Calculated properties

AlAgTi in Imma, no. 74 | DFT (r2SCAN) | L* (CIELAB colour) 77 | CIELAB a* 1 | CIELAB b* 7 | chroma C* 7
C28H12F4N4O2S2 in P-1, no. 2 | r2SCAN+rVV10 shifted to the HSE06 gap | theoretical absorption onset energy minus bandgap 0.03 eV | ideal solar cell efficiency for a 0.5 μm thick absorber with direct absorption only 21.0 %
Pb2Ni3Se2 shandite | DFT (r2SCAN) | unscreened free-electron (Drude) plasma energy 2.33 eV | minimum unscreened ħω_p over polarizations 2.07 eV | lowest plasmon energy ħω_pl 15.11 eV | solar-weighted absorptance of an optically thick sample 49 % | light transmittance τv of a 10 nm layer 24 % | spectral extent of optical hyperbolicity 0.00 eV
AuZn(110) on NdS(100) | r2SCAN+rVV10 | ideal work of separation 1.46 J/m^2 | shortest interfacial contact distance 3.00 Å | Φ(AuZn) − Φ(NdS) 2.64 eV